Computed values

Compound  Symmetry  System  experimental value  Method  Remark  Result
MgO  -  F migration by the interstitial mechanism, rock-salt, charge +1  -  DFT-r2SCAN  At the highest saddle the closed shell isn't the lowest electronic state; this method missed its lab check  migration energy for three-dimensional diffusion 2.46 eV
LiMg2Be8AlN8  P312  -  -  DFT-HSE06  -  density 3.08 g cm⁻³; formation energy with respect to competing phases 15 meV per atom
Fd-3m TiW(100) [bcc (100)] on P-3m1 HfS2(0001)  -  -  -  r2SCAN+rVV10  -  minimum interfacial distance 2.30 Å; interface dipole Δ -1.17 eV
kagome LuV₆Sn₆  -  -  -  DFT-r2SCAN  -  atomic volume 18.2 A^3/atom
cubic ErNiAs  F4̄3m, no. 216  -  -  DFT-r2SCAN  -  arithmetic mean of the Voigt and Reuss shear moduli 55.95 GPa; E_VRH 143.8 GPa; elastic stiffness c11 205.7 GPa; elastic stiffness c12 64.53 GPa; elastic stiffness c44 47.88 GPa; highest spin magnetic moment among all atomic sites 2.950 μ_B
monoclinic NbVSe₅  P2₁/m, no. 11  -  -  r2SCAN+rVV10  -  Nb 4d partial density of states at the Fermi level per eV per Nb atom 0.49; V 3d partial density of states at the Fermi level per eV per V atom 1.14; Se 4p partial density of states at the Fermi level per eV per Se atom 0.11
NbMnGe  P-62m  -  -  r2SCAN + spin-orbit coupling  -  mL(Nb) with spins along the c direction -0.003 μ_B
Rh(111) bonded to Sr-ended SrSnO₃(010)  -  -  -  r2SCAN+rVV10 with HSE06 band edges  -  electron Schottky barrier 0.69 eV
tetragonal MgPd₁₄Bi  P4/mmm, no. 123  -  -  DFT-r2SCAN  -  density of states at the Fermi energy 1.10 per eV per atom
cubic LaAgAu₂  Fm3̄m, no. 225  -  -  DFT-r2SCAN  -  formation energy from the elements -0.62 eV atom⁻¹
Ca3In2P4  Pnnm  at 600 K  -  DFT-r2SCAN  -  100 × F_cubic/F_harmonic at classical thermal displacements 26; percent of heat-carrying phonon scattering due to four-phonon processes 23; coherence contribution to lattice thermal conductivity in percent 25
TaMoN(001) [P4/nmm]/Sn(110) [I4₁/amd] interface  -  -  -  r2SCAN+rVV10  -  ideal work of separation (W_sep) 1.33 J/m²; minimum interfacial distance 2.95 Å; V_CPD -1.76 eV
orthorhombic NiRh₃Al₆  Amm2, no. 38  -  -  DFT-r2SCAN  -  formation energy from the elements -0.83 eV atom⁻¹
V3MoO6  R3  -  -  r2SCAN+U  -  calculated bandgap 0.82 eV
Sc2CuAl3  P-6m2  -  -  DFT-PBEsol  -  lowest optical-branch frequency at the BZ center (negative for an imaginary mode) -35.81 cm-1
orthorhombic AgScSnSe₃  Cmcm, no. 63  -  -  DFT-r2SCAN  -  electric field gradient Vzz at Ag -15.5 ×10²¹ V/m²; Ag-site field-gradient asymmetry parameter 0.08; electric field gradient Vzz at Sc 3.15 ×10²¹ V/m²; Sc-site field-gradient asymmetry parameter 0.01; Sc quadrupolar coupling constant CQ (absolute value) 16.8 MHz; highest ν_NQR(Sc) 3.59 MHz
hexagonal-diamond Ge  P63/mmc  Al on Ge's site  Ge (Fd-3m): defect level above the valence band 0.0102 eV (for Al, acceptor, ionization energy); Ge (diamond, Fd-3m): defect level above the valence band 0.01 eV (for Al, acceptor)  DFT-HSE06  -  (0/-1) acceptor level above the valence band 0.02 eV; (0/-1) acceptor level below the conduction band 0.37 eV
cubic Ca₆PbO₈  Fm3̄m, no. 225  -  -  DFT-HSE06  -  calculated smallest direct gap 3.56 eV; density 4.34 g cm⁻³; formation energy with respect to competing phases 14 meV per atom
monoclinic FeCoSi₂  Cm, no. 8  -  -  DFT-r2SCAN  -  Fe 3d partial density of states at the Fermi level per eV per Fe atom 0.84; Co 3d partial density of states at the Fermi level per eV per Co atom 0.48; Si 3p partial density of states at the Fermi level per eV per Si atom 0.074
orthorhombic MnInF₃  Ama2, no. 40  -  -  DFT-HSE06  -  maximum absolute site-projected moment within Mn spheres 4.11 μ_B
cubic YbPdAg₄  F4̄3m, no. 216  -  -  DFT-PBEsol  -  atomic volume 18.4 A^3/atom
Rh3PdGa2  Pmc21  -  -  DFT-r2SCAN  -  Rh 4d partial density of states at the Fermi level per eV per Rh atom 0.99; Pd 4d partial density of states at the Fermi level per eV per Pd atom 0.41; Ga 4s partial density of states at the Fermi level per eV per Ga atom 0.030; Ga 4p partial density of states at the Fermi level per eV per Ga atom 0.15
Ca2GeO4  Fddd  -  -  DFT-r2SCAN  -  NN Ge–O separation 1.76 Å; NN Ca–O separation 2.31 Å
orthorhombic LaFe₂GeN  Cmcm, no. 63  -  -  DFT-r2SCAN  -  electric field gradient Vzz at La -4.28 ×10²¹ V/m²; La-site field-gradient asymmetry parameter 1; La quadrupolar coupling constant CQ (absolute value) 21.3 MHz; highest ν_NQR(La) 4.08 MHz